Q: What does r2SCAN+U+rVV10 give for KYVBr6 (P-31c)?
A: The density of states effective mass for electrons is 8.5 m0, the effective density of states in the conduction band at 300 K is 6.2e+20 cm^-3, the separation between the lowest conduction band and the next one of the same spin is 0.00 eV, the separation between the spin-up and spin-down conduction band minima is 0.08 eV, the hole effective mass m_h* is 26 m0 and the hole density-of-states effective mass is 16 m0.